Simulation summary

DFT-r2SCAN predicts that the (010) surface of ZrHfPb2O6 (Cm, No. 8) has an E_surf of 0.90 J/m².
DFT-r2SCAN gives the (101) surface of Cr3V2Si3 (Ibam, No. 72) an E_surf of 2.01 J/m².
r²SCAN+rVV10 gives the (111) surface of SnO (P213, No. 198) (remark: may be polar) an E_surf of 0.64 J/m².
DFT-r2SCAN gives the (10-10) surface of Sc4PdCu2Ga (R-3m) (6.6 Å film) an E_surf of 1.52 J/m².
DFT-PBEsol predicts that the (110) surface of Ti3Ru2Pt (P4/mmm) (6.6 Å film) has an E_surf of 2.15 J/m².
DFT-r2SCAN predicts that the (01-13) surface of Fe8Nb3Zr (P-3m1, No. 164) has an E_surf of 2.63 J/m².
DFT-r2SCAN gives the (010) surface of Sc6Se5S (C2/m, No. 12) (top layer 2 Se, then 2 Sc) an E_surf of 0.84 J/m².
DFT-r2SCAN predicts that the (01-12) surface of dolomite-type BaSnB2O6 has an E_surf of 0.84 J/m².